Simulation summary

Ag3OF [C2/m, No. 12] | r2SCAN meta-GGA | principal EFG component Vzz at the O site: 1.88 ×10²¹ V/m² | O quadrupolar asymmetry parameter ηQ: 0.88 | absolute value of the nuclear quadrupole coupling constant of oxygen: 1.16 MHz | O NQR frequency ν_NQR (highest line): 0.313 MHz | principal EFG component Vzz at the F site: -4.29 ×10²¹ V/m² | F quadrupolar asymmetry parameter ηQ: 0.75
Al4PtRh2Ni [R-3m, No. 166] | r2SCAN meta-GGA | principal EFG component Vzz at the Ni site: -0.44 ×10²¹ V/m² | Ni quadrupolar asymmetry parameter ηQ: 0.00 | absolute value of the nuclear quadrupole coupling constant of nickel: 1.74 MHz | Ni NQR frequency ν_NQR (highest line): 0.871 MHz | principal EFG component Vzz at the Rh site: -0.28 ×10²¹ V/m² | Rh quadrupolar asymmetry parameter ηQ: 0.00
C16H21NO2 [P2_1, No. 4] | r²SCAN+rVV10 | principal EFG component Vzz at the N site: -8.62 ×10²¹ V/m² | N quadrupolar asymmetry parameter ηQ: 0.15 | absolute value of the nuclear quadrupole coupling constant of nitrogen: 4.26 MHz | N NQR frequency ν_NQR (highest line): 3.36 MHz
Ca2Mg(NO3)6·12H2O [R-3, No. 148] | r²SCAN+rVV10 | principal EFG component Vzz at the Ca site: -0.76 ×10²¹ V/m² | Ca quadrupolar asymmetry parameter ηQ: 0.00 | absolute value of the nuclear quadrupole coupling constant of calcium: 0.745 MHz | Ca NQR frequency ν_NQR (highest line): 0.160 MHz | principal EFG component Vzz at the Mg site: 0.73 ×10²¹ V/m² | Mg quadrupolar asymmetry parameter ηQ: 0.00